Calculated properties

O12Pb2Th5 (space group C2/m) was studied in GGA-PBEsol, where its unit cell volume equals 1224 Å³, its number of atoms in the cell equals 76 and its volume per atom equals 16.11 Å³.

Within PET-MAD-S 1.6 (machine-learned potential), Cd4S3Se (space group I4/mmm) is found to have a unit cell volume of 334.0 Å³ and a number of formula units Z of 2.

Within HSE06+D3, UTeO6 (space group Cmcm) is found to have a unit cell volume of 1092 Å³ and a number of atoms in the cell of 64.

Within HSE06 hybrid DFT, CuAlTe2 (space group I-42d) is found to have a conventional cell volume (Z = 4) of 441.7 Å³.

BaCaTi2O6 (space group I4mm) was studied in HSE06 hybrid DFT, where its volume of the conventional unit cell equals 249.6 Å³, its number of formula units Z equals 2 and its volume per atom equals 12.48 Å³.

IrPb (space group R-3m) was studied in PET-OMAD-S (machine-learned potential), where its unit cell volume (hexagonal axes, 6 atoms) equals 116.1 Å³.

Within r2SCAN meta-GGA, BaF7LaPb (space group Imm2) is found to have a unit-cell volume of 320.0 Å³, a number of atoms in the cell of 20 and a volume per atom of 16.00 Å³.

Within PET-OMat-S (machine-learned potential), CdMg3Te6Zn2 (space group P3m1) is found to have a unit cell volume (12 atoms) of 398.2 Å³.

Within r2SCAN+rVV10, CsYZr3N5 (space group P63mc) is found to have a volume of the conventional unit cell of 290.8 Å³ and a number of formula units Z of 2.

CuAu-I-type AsGa2Sb was studied in MACE-MPA-0 (machine-learned potential), where its cell volume V equals 106.9 Å³ and its number of formula units Z equals 1.

Within MACE-MPA-0 (machine-learned potential), GaAl4P5 (space group I-4m2) is found to have a volume of the unit cell (20 atoms) of 414.7 Å³ and a volume per atom of 20.74 Å³.

Within r2SCAN meta-GGA, CuNa2S2Se2Si (space group Fmm2) is found to have a cell volume V of 755.1 Å³, a number of formula units Z of 4 and a volume per atom of 23.60 Å³.

potassium peroxide (space group Cmce) was studied in LAK, where its unit-cell volume (Z = 4) equals 300.2 Å³ and its volume per atom equals 18.76 Å³.

Within PET-MAD-S 1.6 (machine-learned potential), chalcopyrite cadmium tin arsenide (space group I-42d) is found to have a conventional cell volume of 453.9 Å³, a number of formula units Z of 4 and a volume per atom of 28.37 Å³.

Within r2SCAN meta-GGA, magnesium orthogermanate (space group Fddd) is found to have a volume of the unit cell of 619.8 Å³ and a number of atoms in the cell of 56.

In2SnO4 (space group Pbca) was studied in r2SCAN+rVV10, where its unit cell volume equals 824.3 Å³ and its number of formula units Z equals 8.